Computed values

Q: What does LDA give for Nb1 Ni2 [I4/mmm]?
A: The cell volume V is 74.74 Å³ and the number of atoms in the cell is 6.

Task: estimate the HSE06 result for Fe1 La1 Si2 [C2/m].
Answer: cell volume V 141.9 Å³ and number of formula units Z 2

Q: What does PBEsol give for hcp Co [P6_3/mmc]?
A: The cell volume V is 20.66 Å³ and the number of atoms in the cell is 2.

Q: What does PBEsol give for C1 Ge1 Sn2 [P-4m2]?
A: The cell volume V (Z = 1) is 86.48 Å³ and the volume per atom is 21.62 Å³.

Q: What does LDA give for LuSi2NbO8 [I-4m2]?
A: The cell volume V is 254.2 Å³ and the number of atoms in the cell is 24.

Task: estimate the PW91 result for K1 Mg1 Sb1 [P4/nmm].
Answer: cell volume V 195.8 Å³, number of formula units Z 2 and volume per atom 32.63 Å³

Task: estimate the r2SCAN result for Ge4 Ta2 Ti3 Zr1 [Amm2].
Answer: cell volume V (20 atoms) 333.1 Å³

Task: estimate the r2SCAN result for C3 N1 Zr4 [Pm-3m].
Answer: cell volume V (8 atoms) 102.5 Å³